wurtzite CdTe in P63mc, +1.2% shear strain between [11-20] and [1-100] / vdW-DF3-opt2 / energy relative to the unstrained cell: 0.186 meV/atom / shear stress: 0.140 GPa
alpha-Ca$_{3}$Al$_{2}$N$_{4}$ (100), Ca-terminated, with N beneath, from the bulk band edges / r²SCAN / surface electron affinity: 0.94 eV
La$_{3}$SbSe$_{2}$ in P$\bar{3}$m1 / r2SCAN+rVV10 / band centre from the Fermi level (filled shells, Sb 5p): -2.37 eV / electrons per atom (filled shells, Se 4p): 4.5 / band centre from the Fermi level (filled shells, Se 4p): -4.39 eV
ordered Ga$_{0.125}$Al$_{0.875}$N in Cm, at a temperature of 300 K / r²SCAN / frequency below which heat is carried (50%): 106 cm-1 / frequency below which heat is carried (90%): 307 cm-1
Au$_{3}$Ag$_{4}$ in Immm, +3.6% uniaxial deformation along [010], cell otherwise fixed / MACE-MPA-0 (machine-learned potential) / lowest optical phonon at the zone centre (negative if imaginary): 27.21 cm⁻¹
Mg$_{6}$Ni$_{5}$Cu in Cmmm / r²SCAN / calculated band gap: 0.00 eV
C$_{6}$H$_{3}$N$_{3}$O$_{9}$ in P2$_{1}$ / HSE / calculated band gap: 3.32 eV
La$_{2}$NiIr$_{4}$Sn$_{3}$ in P$\bar{4}$m2 / r²SCAN / states at Fermi level with spin-orbit coupling: 0.58 per eV per atom
Sr$_{5}$Ge$_{2}$As in I4/mcm / r²SCAN / electrons outside the atoms per formula unit: 0.35
AgAu$_{14}$Al in P4/mmm / r²SCAN / nearest neighbours (Au–Al): 2.84 Å / nearest neighbours (Au–Au): 2.86 Å / nearest neighbours (Ag–Au): 2.89 Å
Mg$_{6}$Ag$_{5}$Au in Cmmm / r²SCAN / resistivity times mean free path along worst axis: 10.8 ×10⁻¹⁶ Ω m²
ZnGaAlSe$_{4}$ in I$\bar{4}$ / r²SCAN / rms displacement at 298 K (Zn, c): 0.107 Å / rms displacement at 298 K (Zn, perpendicular to c): 0.115 Å / rms displacement at 298 K (Ga, c): 0.102 Å / rms displacement at 298 K (Ga, perpendicular to c): 0.097 Å / rms displacement at 298 K (Al, c): 0.102 Å / rms displacement at 298 K (Al, perpendicular to c): 0.095 Å